DFT results

rVV10 predicts that Si2Se3 in R-3m has a near-Fermi-level density of states (DOS, window half-width ≈ 0.2 eV) of 0.376 states/eV per atom, a polycrystalline shear modulus in the Voigt-Reuss-Hill approximation of 15.91 GPa, a polycrystalline Young's modulus (Hill) of 42.23 GPa, a C11 of 94.86 GPa, a C12 of 33.20 GPa and a C13 of 24.17 GPa. HSE06 gives beta-beryllia a computed bandgap energy of 9.18 eV. Experiment gives BeO (P63mc) a band gap of 10.6 eV. r2SCAN predicts that orthorhombic ErIrGe in Pnma, orthorhombic (remark: 4f moments left out) has a total magnetic moment per atom of 0.00 μ_B/atom. r2SCAN predicts that tetragonal Sr8La in I4/mmm, tetragonal has a ρλ along the worst axis of 51.3 ×10⁻¹⁶ Ω m² and a current spin polarisation P of -44 %. PBEsol gives rhombohedral SnHgS2 in R-3m, rhombohedral a minimum optical phonon frequency ω_min at the Γ point (imaginary modes negative) of 20.91 1/cm. r2SCAN gives cubic calcium fluoride in Fm-3m, cubic a lattice constant a of 5.451 Å, a ρ_calc of 3.202 g/cc, a ⟨dNN⟩ of 2.360 Å and an average bond length from F to its 4 closest atoms of 2.360 Å. Experiment gives it a = 5.463 Å (fluorite type) and a density of 3.18 g/cm³ (natural). r2SCAN predicts that AgAuIn4 in P4/mmm has an ε2^inter(0.5 eV) of 51, an ε2^inter(0.75 eV) of 35, an ε2^inter(1 eV) of 30, an ε2^inter(1.25 eV) of 23, an ε2^inter(1.5 eV) of 22 and an ε2^inter(2 eV) of 35. r2SCAN predicts that RbNa2CrH6 in Pnnm has a total magnetic moment per atom of 0.30 μ_B/atom. r2SCAN + SOC gives electrons in InSiSe3 in P-31m a peak thermoelectric power factor per relaxation time at room temperature for a thermopower magnitude of 100 μV/K or more of 1.6 ×10¹⁰ W/(m K² s) and a peak thermoelectric power factor per relaxation time at 600 K for a thermopower magnitude of 100 μV/K or more of 20 ×10¹⁰ W/(m K² s). AMSET without the carriers' screening of phonons (r2SCAN's bands fitted to HSE06's, with spin-orbit coupling) gives tetragonal ordered Hg0.5Cd0.25Zn0.25S in I-42m, tetragonal (temperature: 600, bands: hse06, carriers: holes, doping: 19) a S (AMSET, p = 10¹⁹ cm⁻³, T = 600 K) of 458 uV/K, an AMSET power factor S²σ at optimal hole doping at 600 K of 13.4 μW/(cm K²), an AMSET best-axis power factor S²σ at optimal hole doping at 600 K of 13.5 μW/(cm K²), a p-type power factor anisotropy at 600 K (AMSET, best-axis peak over worst-axis value at the same doping) of 1.0 and a p-type zT_max at 600 K for an assumed κ_lat of 0.46. r2SCAN gives perovskite CaNbO3 a bulk modulus divided by modulus of rigidity of 2.19, a speed of sound (longitudinal) of 7.66 km s⁻¹, a shear sound velocity of 4.08 km s⁻¹, a Debye velocity of 4.56 km s⁻¹, a Debye temperature θD of 589 K and a glass limit of κ_lat of 1.7 W/m·K. r2SCAN gives tetragonal Sc4Pd5Cu in P4/mmm, tetragonal a formation energy of -0.80 eV atom⁻¹.